We ran WC on the (1 0 0) AlAs2B2P surface (space group Imm2) (8.8 Å film) and found that its surface ionization energy is 5.39 eV.